When CuLa₂Si₃ [P6̄m2] is calculated with DFT (r2SCAN), the formation energy from the elements is -0.7 eV/atom.
We ran r2SCAN+rVV10 on InBa₂O₃Br [P4/nmm] and found that its formation energy from the elements is -2.6 eV/atom.
We ran DFT (r2SCAN) on alpha-yttrium dicarbide and found that its formation energy from the elements is -0.4 eV/atom. Experimentally, YC2 (I4/mmm) has a formation enthalpy of -26 kcal/mol (298.15 K).
We ran DFT (r2SCAN) on Cu₄Y₃Ge₄ [Immm] and found that its formation energy from the elements is -0.7 eV/atom.
We ran DFT (r2SCAN) on Nb₃Li₅O₆F₂ [Cm] (non-spin-polarized) and found that its formation energy from the elements is -2.7 eV/atom.
When Be₅Pt [F4̄3m] is calculated with DFT (r2SCAN), the formation energy from the elements is -0.5 eV/atom.
We ran DFT (PBEsol) on Ti₄KAs₅ [P6̄m2] and found that its formation energy from the elements is -0.8 eV/atom.
We ran DFT (r2SCAN) on strontium hydride fluoride [P4₂/mmc] and found that its formation energy from the elements is -2.4 eV/atom.
We ran r2SCAN+rVV10 on barium disulfide [C2/c] and found that its formation energy from the elements is -1.7 eV/atom.
We ran vdW-DF3-opt2 on InSCl [P2₁/m] and found that its formation energy from the elements is -0.9 eV/atom.
We ran DFT (r2SCAN) on LaKP₂S₆ [P2₁] and found that its formation energy from the elements is -1.2 eV/atom.
When Ta₂CaCs₂O₇ [R3̄m] is calculated with hybrid DFT (HSE06), the formation energy from the elements is -2.7 eV/atom.
When cobalt(II) selenide [P3̄m1] is calculated with DFT (r2SCAN), the formation energy from the elements is -0.2 eV/atom. Measurements on CoSe (P63/mmc) find a formation enthalpy of -14.6 kcal/mol (298 K).
We ran r2SCAN+U on Al₂Fe₃CoO₈ [P222₁] and found that its formation energy from the elements is -2.2 eV/atom.
We ran DFT-LDA on ReMoS₂Te₂ [Pm] (remark: doubtful: it includes the strain energy of another functional's geometry) and found that its formation energy from the elements is -0.5 eV/atom.
When A15 Mo3Ge [Pm-3n] is calculated with PET-OMAD-S (machine-learned potential), the formation energy from the elements is -0.2 eV/atom. Measurements on it find a formation enthalpy of -21 kJ/mol.